Within DD-RSH-CAM, $\mathrm{V_{S}}$ in CuLa$_3$SiS$_7$ (space group P6$_3$) (Wyck. 6c, x/a = 0.12, y/b = 0.59, z/c = 0.28) (remark: further charges may be stable) is found to have an E(2+/0) - E$_{VBM}$ of 1.74 eV and an E$_{CBM}$ - E(2+/0) of 1.31 eV.
Within r2SCAN+rVV10 and r2SCAN, rock-salt PbSe (space group Fm-3m) is found to have a conduction-band Fröhlich electron–phonon coupling constant of 0.540, an electron polaron stabilization energy of 10 meV, an electron polaron mass of 0.16 mₑ, a dimensionless Fröhlich hole–phonon coupling constant of 0.510, an E$_{bind}$ of the hole polaron of 9.4 meV and an effective mass of the hole polaron of 0.14 mₑ.
Within r2SCAN+rVV10 with independent particles and HSE06's gap, Ag2HgSiTe4 (space group I-4) is found to have a spread of the absorption onset energy E$_{onset}$ between polarisations of 0.01 eV, an ion-clamped dielectric constant within the independent-particle approximation (IPA) of 9.93, a maximum theoretical power conversion efficiency (PCE) of a solar absorber layer 500 nm thick of 31.5 % and a linear absorption coefficient at a wavelength of 589 nm of 13.90 per μm.
Within r²SCAN, TiPt$_2$O$_6$ (space group P4$_2$/mnm) (temperature: 300) is found to have a largest principal value of the r2SCAN BTE lattice thermal conductivity tensor at 300 K of 32.79 W/m-K, an isotopically pure average lattice thermal conductivity at 300 K (r2SCAN, BTE) of 27.90 W/m-K, a 4ph scattering rate Γ$_{4ph}$ normalised by the total rate for heat-carrying modes at 300 K (BTE with r2SCAN force constants) of 3.4 %, a phonon mean-free-path at a normalised accumulated thermal conductivity of 0.5 at 300 K (Peierls–Boltzmann equation, r²SCAN) of 82.5 nm, a κ$_L$ along a at 300 K (BTE, r2SCAN) of 24.94 W/m-K and a κ$_L$ along b at 300 K (r2SCAN, phonon BTE) of 24.94 W/m-K.